Compound & Space group & Theory & Volume of the conventional unit cell [Å³] & Number of atoms in the cell \\
\hline
Mg2Cu & I4/mcm & r2SCAN meta-GGA & 213.4 & 12 \\